Calculations on AgMn<sub>4</sub>O<sub>8</sub> (No. 12) with HSE yield a calculated spin-resolved band gap (one channel) of 3.41 eV. Calculations on Ni<sub>3</sub>Sn<sub>4</sub>(001)/TiRe(100) with r2SCAN+rVV10 yield an interface separation energy of 3.66 J/m², a minimum interfacial distance of 2.36 Å and a contact potential of -0.28 eV.